Computed values

Compound; Symmetry; Method; Volume [Å³ per atom]
GeSi2Te5; No. 14; r2SCAN+rVV10; 34